Computed values

| formula | symmetry | theory | result |
|---|---|---|---|
| GeBiSbS4 | I-4m2 | GGA-PBEsol | unit cell volume (Z = 2) 326.4 Å³ |
| Pb4CdSe2Te3 | I4mm | r2SCAN+rVV10 | unit cell volume 617.1 Å³; number of formula units Z 2 |
| Fe2MnGa | R-3m | r²SCAN | cell volume V (hexagonal axes) 460.1 Å³; number of formula units Z 9 |
| A15 V3Sb | No. 223 | rev-vdW-DF2 | cell volume (Z = 2) 117.5 Å³; volume per atom 14.69 Å³ |
| Co1 Ni1 Pd1 | No. 156 | GGA-PBEsol | cell volume V (Z = 1) 35.99 Å³ |
| FeCo7 | Im-3m | r²SCAN | unit cell volume 177.0 Å³; number of atoms in the cell 16; volume per atom 11.06 Å³ |
| Cl5 F1 Ra1 Sn1 | No. 8 | r2SCAN+SOC | volume of the unit cell 435.0 Å³; number of formula units Z 2; volume per atom 27.19 Å³ |
| Co1 F8 Mn1 | No. 44 | r2SCAN+U | unit-cell volume (Z = 2) 223.0 Å³ |